Computed values

Within DFT-r2SCAN, monoclinic GaSn3Sr [#12] is found to have a states at the Fermi level of 0.39 per eV per atom.